At the r²SCAN+U+rVV10 level, Mn3Ga2Cl8 in C2/m shows an occupied Cl 3p band center relative to the valence band maximum of -2.91 eV.